Calculated properties

crystal, symmetry, case, functional, remark, result
Sc3Bi2Se, C2/m, -, r2SCAN+rVV10, -, bulk elastic modulus 72 GPa
orthorhombic Co-Ag-In-Bi compound CoAgInBi, Pmn21, -, r2SCAN, -, distance from indium to the furthest atom in its first coordination sphere 2.816 Å
monoclinic Ag2CdS2Se2Si, Pc, -, HSE06, -, calculated minimum direct energy gap 2.28 eV; calculated electronic band gap Eg with SOC included 2.13 eV; volumetric mass density 4.95 g/cm3; decomposition energy ΔEd (compound minus competing phases) 9 meV atom⁻¹
rhombohedral ytterbium americium oxide (YbAmO4), R-3m, -, r2SCAN, -, reflectance at a wavelength of 450 nm 14 %; reflectance at a wavelength of 550 nm 27 %; reflectance at a wavelength of 633 nm 20 %; reflectance at a wavelength of 650 nm 19 %
tetragonal Sc-Ti-Zn compound Sc2TiZn3, P4/mmm, -, r2SCAN, -, size of the Ti NMR quadrupolar coupling CQ 5.51 MHz; max. NQR freq. (Ti) 1.10 MHz
WN(0001) contact on In2Si2O7(110), -, -, r2SCAN+rVV10 with HSE06 band edges, this method failed a lab check: a barrier's change between two metals on one substrate, barrier height ΦBn 0.40 eV; barrier height ΦBp 4.37 eV
AgCd2AlS4, I-42m, "In on Cd's site, in the growth that favours it most", r2SCAN with HSE06 band edges, further charges may be stable, defect formation energy at the valence band maximum (q = +1) -1.24 eV; defect formation energy at the valence band maximum (q = -1) 3.88 eV
GaF3, Pm-3m, -, r2SCAN with spin–orbit coupling, -, depth of the split-off band below the valence-band maximum 0.034 eV; VB spin splitting 0.00 meV; linear spin-splitting coefficient for holes 0.00 eV Å; spin-orbit-induced spin splitting in the conduction band 0.00 meV; CB spin-splitting coefficient α 0.00 eV Å
Mg5Ga4, C2/m, -, r2SCAN, -, calculated bandgap energy 0.0 eV
monoclinic sodium gallium chloride (Na4GaCl5), C2/m, -, r2SCAN, -, atomic volume 23 Å³ per atom
tetragonal manganese aluminum silicide (Mn6AlSi), P4/mmm, -, r2SCAN, -, "ε″ (interband, 3 eV) 15; ε″ (interband, 5 eV) 8.6"
monoclinic rubidium thallium lanthanum bromide (Rb2TlLaBr6), P21/c, -, r2SCAN+rVV10, -, energy above the convex hull 55 meV atom⁻¹; cohesive energy (E_coh) 3.61 eV per atom; volumetric mass density 4.30 g/cm3; energy of formation including the spin-orbit interaction -1.873 eV per atom
hexagonal CoB (cobalt monoboride), P-6m2, on the lattice of RuB, PBEsol+SOC, -, DOS within ~0.2 eV of EF 0.731 states/eV per atom; average electron speed at the Fermi level 2.410 10⁵ m/s; max. atomic spin moment ms 0.354 Bohr magnetons
orthorhombic As4Cd2Ge, Pnma, n-type conduction, HSE06 with spin–orbit coupling, -, Seebeck coefficient S at T = 600 K and doping concentration 1e+18 cm⁻³ -466 μV/K; Seebeck coefficient S at T = 600 K and doping concentration 1e+19 cm⁻³ -281 μV/K; Seebeck coefficient S at T = 600 K and doping concentration 1e+20 cm⁻³ -151 μV/K; Seebeck coefficient S at T = 600 K and doping concentration 1e+21 cm⁻³ -35 μV/K
rhombohedral ordered ZnTe0.25Se0.75, R3m, -, G₀W₀@r2SCAN (with r2SCAN's spin-orbit coupling added), -, calculated spin-orbit-corrected G0W0 minimum direct gap 1.54 eV; lowest direct bandgap relative to the fundamental bandgap (one-shot GW with spin-orbit interaction) 0.00 eV
MnCoCdSi, P4mm, +3.6% biaxial strain in the (100) plane, PBEsol, -, atomic volume 14 Å³ per atom